compound; space group; theory; result
BaPdAsO6; P312; r2SCAN; "states at the Fermi level per eV per atom of its element (Ba 5d) 0.018; states at the Fermi level per eV per atom of its element (Pd 4d) 0.55; states at the Fermi level per eV per atom of its element (As 4s) 0.003; states at the Fermi level per eV per atom of its element (As 4p) 0.009; states at the Fermi level per eV per atom of its element (O 2p) 0.26"
DyPtGe; Pnma; r2SCAN; "states at the Fermi level per eV per atom of its element (Dy 5d) 0.47; states at the Fermi level per eV per atom of its element (Pt 5d) 0.23; states at the Fermi level per eV per atom of its element (Ge 4s) 0.026; states at the Fermi level per eV per atom of its element (Ge 4p) 0.37"
Sc2Ru5ZnSi2; P4/mbm; r2SCAN; "states at the Fermi level per eV per atom of its element (Sc 3d) 0.33; states at the Fermi level per eV per atom of its element (Ru 4d) 0.81; states at the Fermi level per eV per atom of its element (Zn 3d) 0.037; states at the Fermi level per eV per atom of its element (Si 3p) 0.12"
YCo4As2; P42/mnm; r2SCAN; "states at the Fermi level per eV per atom of its element (Y 4d) 0.22; states at the Fermi level per eV per atom of its element (Co 3d) 0.88; states at the Fermi level per eV per atom of its element (As 4s) 0.013; states at the Fermi level per eV per atom of its element (As 4p) 0.22"